First-principles data

- IrLaP (I4_1md): r²SCAN ω_p 3.2 eV, Fermi-surface rms of the electron group velocity 0.40 ×10⁶ m/s, electron–phonon coupling-weighted log-average phonon energy ħω_log 13 meV, λ-weighted rms phonon frequency √⟨ω²⟩ 17 meV, EPC constant λ × second moment of the phonon energy ⟨ω²⟩ 250 meV², phonon energy at 50% of the integrated e-ph coupling strength λ 11 meV
- NaK3P2O6F2 (P-3m1), hole transport: r2SCAN+SOC peak relaxation-time-normalized power factor at 300 K 9.2 ×10¹⁰ W/(m K² s), peak relaxation-time-normalized power factor at 600 K 18 ×10¹⁰ W/(m K² s), peak relaxation-time-normalized power factor at 900 K 19 ×10¹⁰ W/(m K² s)